Within SevenNet-l3i5 (machine-learned potential), Cd2Sn2S3Te (Pmmm) is found to have a unit cell volume of 196.1 Å³ and a number of atoms in the cell of 8.
Within r2SCAN, ZrSnTaSe4Te2 (Cm) is found to have a unit cell volume (Z = 2) of 526.5 Å³.
Within r2SCAN, Ba₃ScPt₂Zn₂O₃ (P4/nmm, #129) is found to have a cell volume of 454.5 Å³, a number of atoms in the cell of 22 and a volume per atom of 20.66 Å³.
CdTiSeO₆ (P-31c, #163) was studied in r2SCAN, where its unit cell volume (Z = 2) equals 208.5 Å³ and its volume per atom equals 11.59 Å³.
Ba₃P₂ (P-3m1, #164) was studied in r²SCAN+rVV10, where its volume of the unit cell (5 atoms) equals 176.1 Å³.
SrZnGa₂O₅ (C2, #5) was studied in PBEsol, where its volume of the unit cell (Z = 2) equals 229.1 Å³.
Within r2SCAN, MgNbN2 (P63/mmc) is found to have a unit cell volume of 84.80 Å³ and a number of atoms in the cell of 8.
Ta₂NbC₂S (P6₃/mmc, #194) was studied in r2SCAN, where its unit-cell volume (Z = 2) equals 151.3 Å³.
Hg₆SSe₂Te₃ (Pmm2, #25) was studied in r2SCAN, where its volume of the conventional unit cell (12 atoms) equals 382.2 Å³.
Pd₃P₂S₈ (P-3m1, #164) was studied in LAK, where its unit-cell volume (13 atoms) equals 325.0 Å³.
Cu₃AgBr₄ (P-43m, #215) was studied in PBEsol, where its unit cell volume equals 187.2 Å³, its number of formula units Z equals 1 and its volume per atom equals 23.40 Å³.
NiCu₂Hg (P4/mmm, #123) was studied in PBEsol, where its cell volume equals 52.79 Å³ and its number of atoms in the cell equals 4.